{"compound": "AlB2P3", "space_group": "P3m1, trigonal", "system": "substitutional Se impurity at the P site (SeP) (site 4 of 6), substitution level 1/18", "method": "SevenNet-0 (machine-learned potential)", "ΔE_sub [eV]": -0.15}
{"compound": "BaY2NiO5", "space_group": "Immm, orthorhombic", "method": "r²SCAN+U", "electric field gradient Vzz at Ba [×10²¹ V/m²]": -10.8, "EFG asymmetry parameter η at the Ba site": 0.81, "Ba quadrupolar coupling constant CQ (absolute value) [MHz]": 61.9, "Ba NQR frequency ν_NQR (highest line) [MHz]": 34.2, "electric field gradient Vzz at Y [×10²¹ V/m²]": -6.72, "EFG asymmetry parameter η at the Y site": 0.53}